Task: estimate the DFT (r2SCAN) result for CdPbAsP (I2₁2₁2₁) (1 + 1 superlattice).
Answer: average distance d_avg from As to the 4 nearest atoms 2.685 Å

Task: estimate the r2SCAN+rVV10 result for C₁₄H₈N₆O₄Pb (P2₁2₁2).
Answer: modulus of elasticity in shear 9.9 GPa, elastic modulus (E) 26.8 GPa, Poisson ratio (ν) 0.36, crystal density 2.75 g/cc, incompressibility K 24.4 GPa and AU 7.6

Q: What does DFT (r2SCAN) give for CaMnCoGe2 (I-4m2)?
A: The unscreened Drude ħω_p is 2.88 eV, the lowest plasmon energy is 15.81 eV, the solar absorptance of an opaque sample is 53 %, the visible light transmittance of a 10 nm film is 27 %, the width of the energy range where the principal components of Re ε differ in sign is 0.00 eV and the interband ε2 averaged over 800–2500 nm is 18.

Task: estimate the DFT (PBEsol) result for Co₄Ga (I4/m).
Answer: heat of formation -0.09 eV/atom

Q: What does r2SCAN with HSE06 band edges give for the Hᵢ defect in hexagonal Y₂O₂S (remark: further charges may be stable)?
A: The trap level Et − Ev (+1/-1) is 2.21 eV and the trap depth Ec − Et (+1/-1) is 1.93 eV.

Q: What does r2SCAN+rVV10 shifted to the HSE06 gap give for KC2O4N5·2H2O (P1)?
A: The absorption threshold for vertical transitions at α = 1 μm⁻¹ is 3.86 eV, the computed absorption onset energy minus bandgap is 0.04 eV, the absorption threshold for vertical transitions at α = 10 μm⁻¹ is 3.86 eV, the direct absorption coefficient at 589 nm is 0.00 per μm and the ideal solar cell efficiency for a 0.5 μm thick absorber with direct absorption only is 0.1 %.

Q: What does hybrid DFT (HSE06) give for electrons in NaCl-type TmBi?
A: The S (300 K, doping 1e+18 cm⁻³) is -5 μV K⁻¹, the S (300 K, doping 1e+19 cm⁻³) is -6 μV K⁻¹, the S (300 K, doping 1e+20 cm⁻³) is -6 μV K⁻¹ and the S (300 K, doping 1e+21 cm⁻³) is -9 μV K⁻¹.

Q: What does hybrid DFT (HSE06) give for the Cr_{Si} defect in glassy Al₂₅Si₁₂.₅O₆₂.₅ (at.%) (remark: this method failed its lab check; a learned potential made the glass; HSE06 spreads holes too much in silica)?
A: The standard deviation over sites of the +1/0 transition level above the valence band edge is 0.33 eV, the standard deviation over sites of the 0/-1 transition level above the valence band edge is 0.45 eV and the standard deviation over sites of the -1/-2 transition level above the valence band edge is 0.44 eV.

Q: What does r2SCAN+rVV10 give for C₁₃H₁₃CuN₃O₃ (P2₁)?
A: The pressure coefficient of the band gap dE_g/dP is -134 meV/GPa, the computed bandgap volume deformation potential αV is 1.64 eV, the computed volume deformation potential of the minimum direct band gap is 1.85 eV and the incompressibility K is 12.2 GPa.

Task: estimate the r2SCAN with HSE06 band edges result for the Ce_{Zn} defect in ZnInGaO₄ (R3m) (remark: further charges may be stable).
Answer: unpaired-spin count for q = +2 0.00 and unpaired-spin count for q = +1 1

Task: estimate the HSE06, of the electrons alone, at long wavelengths result for GeSiB₂As₄O₁₃ (P2₁).
Answer: RI 1.585 and birefringence 0.139

Q: What does DFT (r2SCAN) give for CsAsOF₄ (P2₁/c)?
A: The Cs-site Vzz is -3.33 ×10²¹ V/m², the electric field gradient asymmetry η at the cesium nucleus is 0.22, the absolute value of eQV_zz/h at the cesium nucleus is 0.276 MHz, the max. NQR freq. (Cs) is 0.059 MHz, the As-site Vzz is 5.92 ×10²¹ V/m² and the electric field gradient asymmetry η at the arsenic nucleus is 0.38.

Task: estimate the r2SCAN+rVV10 result for Ni(N₂H₄)₃(NO₃)₂ (P3̄c1).
Answer: in-plane electron effective mass m*ab 7.0 m_0 and me*[001] 11 m_0

Task: estimate the DFT (r2SCAN) result for the Va_{Ru}⁰ defect (14-fold site) in Ru₅Si₃ (P6₃/mcm) (32-atom cell, Ru-rich).
Answer: formation enthalpy 0.09 eV

Q: What does DFT (r2SCAN) give for Mg3Zn5Ge4 (P-43m)?
A: The density of electronic states g(E) within roughly 0.4 eV on either side of the Fermi level is 0.120 states/eV per atom and the highest zone-center phonon frequency of the computed cell is 274.8 1/cm.

Q: What does DFT (r2SCAN) give for a (001)-oriented surface of Na₃Th(PO₄)(P₂O₇) (P1̄) (top layer a half layer of O, then Na, from the bulk band edges)?
A: The surface electron affinity (EA) is 1.70 eV.

Task: estimate the DFT (r2SCAN) result for Hf₂ZrInB (P4/mmm).
Answer: Hf 5d orbital occupancy per atom 2.9, centroid of the occupied Hf 5d PDOS (EF = 0) -2.27 eV, Zr 4d orbital occupancy per atom 3.0, centroid of the occupied Zr 4d PDOS (EF = 0) -2.18 eV, In 5s orbital occupancy per atom 1.1 and centroid of the occupied In 5s PDOS (EF = 0) -6.22 eV

Task: estimate the HSE12s result for Rb₂CuVS₄(010) surface (Fddd) (9.9 Å film).
Answer: computed minimum vertical band gap 1.807 eV

Task: estimate the DFT (r2SCAN) result for K₃Ca₂NpO₆ (C2/m).
Answer: saturation magnetic polarisation Js 0.12 T

Task: estimate the DFT (r2SCAN) result for Ag₈In₂Sn (C2/m).
Answer: DOS at the Fermi level (SOC included) 0.27 per eV per atom

Q: What does hybrid DFT (HSE06) give for SnGe9 (R3m)?
A: The heat of formation is 0.03 eV/atom.

Task: estimate the DFT (r2SCAN) result for a dilute P solute in Mg2CoRh5B2 (P4/mbm) (remark: it replaces Co).
Answer: solution energy E_sol at solute saturation -0.71 eV and relaxation volume ΔV_rel -2.7 Å³ per solute atom

Task: estimate the r2SCAN+rVV10 result for Cs2TlYBr6 (P21/c).
Answer: distance to the convex hull 22 meV per atom, E_coh per atom 3.62 eV/atom, crystal density 4.40 g/cc and formation enthalpy with spin-orbit coupling -1.887 eV/atom

Q: What does DFT (PBEsol) give for Ca₆Se₃S₂ (C2/m)?
A: The GH is 31.82 GPa, the VRH-averaged elastic modulus E is 77.95 GPa, the highest zone-center phonon frequency of the computed cell is 250.8 1/cm, the mixing enthalpy with respect to C2/m Ca₆S₅ and C2/m Ca₆Se₅ is 6.183 meV per atom, the Poisson's ratio (Voigt–Reuss–Hill average) is 0.225 and the vL (polycrystal) is 5.334 km s⁻¹.